Simulation summary

Crystal; Space group; Theory; Result
Sc₂Rh₂O₇; Fd3̄m, cubic; DFT-r2SCAN; "relative change in magnetic moment per unit volumetric strain, (dM/M)/(dV/V) 0.03; bulk modulus 222 GPa"
YbIrSi; Pnma, orthorhombic; DFT-r2SCAN; "relative change in magnetic moment per unit volumetric strain, (dM/M)/(dV/V) 0.12; bulk modulus 142 GPa"
Ba₂Cu; C2/m, monoclinic; r2SCAN+rVV10; "relative change in magnetic moment per unit volumetric strain, (dM/M)/(dV/V) -1.67; bulk modulus 8.4 GPa"
Sc2Ni2Rh4C; I4/mmm; DFT-r2SCAN; "relative change in magnetic moment per unit volumetric strain, (dM/M)/(dV/V) 1.15; bulk modulus 203 GPa"
Ca₂Ni₃RhP₄; P4̄m2, tetragonal; DFT-r2SCAN; "relative change in magnetic moment per unit volumetric strain, (dM/M)/(dV/V) 4.62; bulk modulus 129 GPa"
Y₂Ni₄Ga₃Si; P4̄m2, tetragonal; DFT-r2SCAN; "relative change in magnetic moment per unit volumetric strain, (dM/M)/(dV/V) 3.47; bulk modulus 126 GPa"
Ba₂Pd₂Al; R3̄m, rhombohedral; r2SCAN+rVV10; "relative change in magnetic moment per unit volumetric strain, (dM/M)/(dV/V) -1.74; bulk modulus 21.4 GPa"
Ba₄MgAg; P4/mmm, tetragonal; DFT-r2SCAN; relative change in magnetic moment per unit volumetric strain, (dM/M)/(dV/V) 1.47
V₃MnFe₂; P4/mmm, tetragonal; DFT-r2SCAN; "relative change in magnetic moment per unit volumetric strain, (dM/M)/(dV/V) 1.57; bulk modulus 114 GPa"
TiTa₂Se₄S₂; P3m1, trigonal; r2SCAN+rVV10; "relative change in magnetic moment per unit volumetric strain, (dM/M)/(dV/V) 0.84; bulk modulus 32.0 GPa"
MoFe₄Rh; F4̄3m, cubic; DFT-r2SCAN; "relative change in magnetic moment per unit volumetric strain, (dM/M)/(dV/V) 1.13; bulk modulus 192 GPa"
V₂MoSi₆; C222, orthorhombic; DFT-r2SCAN; "relative change in magnetic moment per unit volumetric strain, (dM/M)/(dV/V) 15.6; bulk modulus 194 GPa"